Simulation summary

Task: estimate the r²SCAN result for Zr2PdAsTe2 (R3m).
Answer: total magnetic moment 0.00 μB/formula unit

Q: What does r2SCAN+rVV10 give for Sm2(O2)(SeO3)2·2H2O (P2_1/c) (remark: 4f moments left out)?
A: The total magnetic moment is 0.00 μB/formula unit.

Task: estimate the r²SCAN result for Co2Bi2BaO7 (C2).
Answer: total magnetic moment 0.00 μB/formula unit

Q: What does r²SCAN give for Y2LiCsO4 (P6_3mc)?
A: The total magnetic moment is 0.00 μB/formula unit.

Q: What does optB88-vdW give for CoRhLaCa (Amm2) (remark: another spin order may be lower)?
A: The total magnetic moment is 0.61 μB/formula unit.

Task: estimate the r2SCAN+rVV10 result for cesium aluminate (Fd-3m).
Answer: total magnetic moment 0.00 μB/formula unit

Task: estimate the r²SCAN result for AlZr3H (Pm-3m).
Answer: total magnetic moment 0.00 μB/formula unit

Q: What does r²SCAN give for NaAu(SO4)2 (P21/c)?
A: The total magnetic moment is 0.00 μB/formula unit.

Task: estimate the r2SCAN+rVV10 result for Al2Cd2Sr (I4/mmm).
Answer: total magnetic moment 0.00 μB/formula unit

Q: What does r²SCAN give for wurtzite gallium arsenide (P6_3mc)?
A: The total magnetic moment is 0.00 μB/formula unit.

Task: estimate the r2SCAN+rVV10 result for WTeSe (P2_1/m).
Answer: total magnetic moment 0.00 μB/formula unit

Task: estimate the r2SCAN+rVV10 result for WHgS2 (R3m).
Answer: total magnetic moment 0.00 μB/formula unit